| Crystal | Symmetry | Case | Functional | Result |
|---|---|---|---|---|
| NbCuNi₆ | Cmmm | - | DFT-r2SCAN | largest Cu–ligand distance in the first coordination shell 2.552 Å |
| Cu₂SiS₃ | Cmc2₁ | under biaxial strain of +0.75% in the (010) plane | DFT-r2SCAN | largest Cu–ligand distance in the first coordination shell 2.316 Å; lattice strain Δd/d_0 of the (010) planes -0.596 % |